Calculated properties

A (021) slab of Ti4GaC2 [Cmcm, orthorhombic] (top layer Ga, then Ti and, on the other side, top layer Ga, then Ti and Ti) was studied in DFT (r2SCAN), where its mean surface energy equals 2.65 J/m² and its mean tensile surface stress averaged over directions equals 1.8 N/m.
Within DFT (r2SCAN), a (100) slab of HfCuGe [Pnma, orthorhombic] (top layer a half-occupied layer of Hf, then Hf and, on the other side, top layer a half-occupied layer of Hf, then Cu) is found to have a mean surface energy of 2.12 J/m² and a mean tensile surface stress averaged over directions of 0.5 N/m.
Within DFT (r2SCAN), a (110) slab of AgGaGeO4 [I-4, tetragonal] (top layer O, then AgGa and, on the other side, top layer O, then Ge) is found to have a mean surface energy of 1.37 J/m², a filled surface states above valence top of 0.50 eV and a mean tensile surface stress averaged over directions of 0.1 N/m.
Within DFT (r2SCAN), a (0001) slab of La6FeGe2S14 [P3, trigonal] (top layer a half-occupied layer of S, then La3S3 and, on the other side, top layer a half-occupied layer of S, then S) is found to have a mean surface energy of 0.69 J/m² and a mean tensile surface stress averaged over directions of 1.4 N/m.
Within DFT (r2SCAN), a (110) slab of V6SiSb [Pm-3, cubic] (top layer V, then SiSb and, on the other side, top layer V, then 2 V) is found to have a mean surface energy of 2.49 J/m² and a mean tensile surface stress averaged over directions of 1.3 N/m.
A (111) slab of NiCo5S8 [F-43m, cubic] (top layer Co, then Ni and, on the other side, top layer Co, then 3 S) was studied in DFT (r2SCAN), where its mean surface energy equals 1.15 J/m² and its mean tensile surface stress averaged over directions equals -0.2 N/m.
A (111) slab of cubic CuIr2S4 (top layer Ir, then Cu and, on the other side, top layer Cu, then 3 S) was studied in DFT (r2SCAN), where its mean surface energy equals 1.11 J/m² and its mean tensile surface stress averaged over directions equals -0.6 N/m.
Within DFT (r2SCAN), the (10-10) surface of Mg4CdS5 [P3m1] (ending in Mg5S5 over Mg3Cd2S5 and, on the other side, ending in Mg3Cd2S5 over Mg5S5) is found to have a mean surface energy of 0.59 J/m², a filled surface states above valence top of 0.22 eV and a mean tensile surface stress averaged over directions of -0.2 N/m.
A (001) slab of Y2PdSi2 [C2/m, monoclinic] (top layer Y, then Pd and, on the other side, top layer Si, then Y) was studied in DFT (r2SCAN), where its mean surface energy equals 1.27 J/m² and its mean tensile surface stress averaged over directions equals 1.4 N/m.
A (211) slab of Ca3Ir4Si4 [I-43m, cubic] (top layer Ca (out of CaIrSi), then Si and, on the other side, top layer IrSi (out of CaIrSi), then 2 Ir) was studied in DFT (r2SCAN), where its mean surface energy equals 1.59 J/m² and its mean tensile surface stress averaged over directions equals 0.9 N/m.
Within DFT (r2SCAN), the (101) surface of Ti3Ni4Sb4 [I-42m] (ending in Sb over Ni and, on the other side, ending in Ni over TiSb and Ni) is found to have a mean surface energy of 1.64 J/m² and a mean tensile surface stress averaged over directions of 1.2 N/m.
Within DFT (r2SCAN), a (111) slab of Heusler Co2TiAl (top layer a half-occupied layer of Co, then Al and, on the other side, top layer a half-occupied layer of Co, then Ti) is found to have a mean surface energy of 2.91 J/m² and a mean tensile surface stress averaged over directions of 2.2 N/m.
Within DFT (r2SCAN), a (001) slab of NiPd5 [P4/mmm, tetragonal] (top layer Pd, then Pd, Pd, Pd and Ni and, on the other side, top layer Pd, then Ni) is found to have a mean surface energy of 1.70 J/m² and a mean tensile surface stress averaged over directions of 1.8 N/m.
A (010) slab of Sc2Ni3Pt3 [Pmmm, orthorhombic] (top layer Ni2Pt2, then Sc2NiPt and, on the other side, top layer Sc2NiPt, then Ni2Pt2) was studied in DFT (r2SCAN), where its mean surface energy equals 2.20 J/m² and its mean tensile surface stress averaged over directions equals 1.6 N/m.
Within DFT (r2SCAN), a (101) slab of ScAu2 [I4/mmm, tetragonal] (top layer a half-occupied layer of Au, then Au and, on the other side, top layer a half-occupied layer of Au, then Sc) is found to have a mean surface energy of 1.65 J/m² and a mean tensile surface stress averaged over directions of 1.0 N/m.
The (110) surface of Sr3Co2O5Cl2 [Imm2] (ending in CoO over O and, on the other side, ending in Cl over Sr) was studied in r2SCAN+U, where its mean surface energy equals 0.80 J/m² and its mean tensile surface stress averaged over directions equals 1.6 N/m.